{"compound": "Cd₆Zn₃HgSe₂Te₈", "space_group": "#5", "method": "GGA-PBE", "remark": "doubtful: it relaxed to a cell whose proportions differ from the given one's by over 8%", "unit cell volume (40 atoms) [Å³]": 1315, "volume per atom [Å³]": 32.87}
{"compound": "intermetallic Ta₂NbW₂Mo", "space_group": "#107", "method": "r²SCAN", "unit cell volume (Z = 4) [Å³]": 402.6}